Calculated properties

La2Ni2Zn (space group Immm) / r2SCAN+rVV10, harmonic, at constant volume / harmonic heat capacity at 298 K by r2SCAN: 121.5 J/(mol K)
ZrSnO₄ (space group Pca2₁) / r2SCAN, harmonic, at constant volume / harmonic heat capacity at 298 K by r2SCAN: 112.8 J/(mol K)
FeCo₄Ga (space group P3m1) / r2SCAN, harmonic, at constant volume / harmonic heat capacity at 298 K by r2SCAN: 137.4 J/(mol K)
YMn₄C₄ (space group I4/m) / r2SCAN, harmonic, at constant volume / harmonic heat capacity at 298 K by r2SCAN: 168.3 J/(mol K)
Hf₂TiO₆ (space group P2₁/c) / r2SCAN, harmonic, at constant volume / harmonic heat capacity at 298 K by r2SCAN: 167.4 J/(mol K)
TlLaTe₄ (space group P4/nbm) / r2SCAN+rVV10, harmonic, at constant volume / harmonic heat capacity at 298 K by r2SCAN: 147.0 J/(mol K)
Y₂Sn₃Sb (space group Amm2), element: Sn / r2SCAN+rVV10, harmonic, at constant volume / harmonic heat capacity at 298 K by r2SCAN: 145.2 J/(mol K)
ilmenite sodium niobate (NaNbO3) / r2SCAN, harmonic, at constant volume / harmonic heat capacity at 298 K by r2SCAN: 95.5 J/(mol K)